DFT results

FePtSe4 (P2_1/c) was studied in DFT (PBEsol) (remark: doubtful), where its mean distance d_avg of the 6 nearest atoms from the Pt site equals 2.539 Å.